| Formula | Space group | Theory | Result |
|---|---|---|---|
| CdIn3Ga8 | P-4m2 | GGA-PBEsol | unit-cell volume 245.9 Å³; number of atoms in the cell 12; volume per atom 20.49 Å³ |
| La2ZrS5 | #62 | HSEsol | volume of the unit cell (32 atoms) 680.0 Å³ |
| CaZrO3 | #74 | SevenNet-l3i5 (machine-learned potential) | unit cell volume 270.9 Å³; number of formula units Z 4 |
| SnSi4GeC4 | #8 | PET-MAD-S 1.6 (machine-learned potential) | volume of the unit cell 261.0 Å³; number of formula units Z 2 |
| SrCaMo2O8 | #82 | LDA | unit-cell volume 310.7 Å³; number of atoms in the cell 24 |
| MgPt2Al | #123 | r²SCAN | unit-cell volume (4 atoms) 58.98 Å³ |
| SeTe2 | #1 | HSE06+D3 | unit cell volume (Z = 2) 195.3 Å³ |
| TaNbSb2 | #7 | PET-OMAD-S (machine-learned potential) | unit cell volume 165.8 Å³; number of atoms in the cell 8 |
| Mn3GaH | #99 | r²SCAN | unit cell volume (5 atoms) 56.15 Å³ |
| Hf3ZrS8 | #10 | PBE+D3(BJ) | volume of the unit cell (12 atoms) 259.9 Å³ |
| AgIn | #156 | r²SCAN | unit cell volume (4 atoms) 84.28 Å³; volume per atom 21.07 Å³ |
| AlAu3O6 | #12 | PET-OMAD-S (machine-learned potential) | volume of the conventional unit cell (Z = 2) 242.1 Å³ |
| C11H9NO4 | #2 | r²SCAN+rVV10 | unit cell volume (50 atoms) 457.0 Å³ |
| TiTc2O6 | #162 | r²SCAN | unit cell volume (Z = 1) 94.32 Å³; volume per atom 10.48 Å³ |
| MnCo2Pb | #225 | r²SCAN | cell volume (16 atoms) 225.0 Å³; volume per atom 14.06 Å³ |
| AsS2 | #12 | optPBE-vdW | cell volume 292.6 Å³; number of atoms in the cell 12 |
| TiMnNiAl | #216 | r²SCAN | unit-cell volume (Z = 4) 198.9 Å³ |
| Ba2Ag4InSi3 | #115 | r²SCAN | cell volume (Z = 1) 230.5 Å³ |
| PtSiGe | Pmn21 | r²SCAN | cell volume V (6 atoms) 101.0 Å³ |
| α-WB | I41/amd | PET-OMAD-S (machine-learned potential) | cell volume V (16 atoms) 164.6 Å³ |
| NaSrSeCl | #160 | GGA-PBEsol | unit-cell volume (hexagonal axes, Z = 3) 329.5 Å³ |
| LaZnGa2Al4 | #123 | vdW-DF-C09 | unit-cell volume 154.2 Å³; number of formula units Z 1; volume per atom 19.28 Å³ |
| PdRh2 | #139 | GGA-PBEsol | volume of the conventional unit cell 83.22 Å³; number of atoms in the cell 6 |
| Pb3Ti2SnO9 | #99 | GGA-PBEsol | unit cell volume (15 atoms) 193.2 Å³; volume per atom 12.88 Å³ |
| CoCrO4 | Cmcm | r²SCAN+U | unit cell volume 285.4 Å³; number of formula units Z 4; volume per atom 11.89 Å³ |
| K3BSb2 | #15 | r²SCAN | unit cell volume (24 atoms) 889.1 Å³; volume per atom 37.05 Å³ |
| Hf2TiN2O3 | Amm2 | GGA-PBEsol | conventional cell volume 418.7 Å³; number of formula units Z 4 |
| LiRh3B | #221 | r²SCAN | unit-cell volume (Z = 1) 66.00 Å³; volume per atom 13.20 Å³ |
| Mg3NbO5 | #12 | r²SCAN | cell volume (36 atoms) 389.2 Å³ |
| β-Ga2O3 | #12 | GGA-PBEsol | volume of the unit cell 214.8 Å³; number of formula units Z 4 |
| Ba4CuAu3 | #187 | HSE | unit cell volume (8 atoms) 326.3 Å³ |
| Ge5Sn3C6 | #8 | GGA-PBEsol | unit-cell volume (28 atoms) 446.7 Å³ |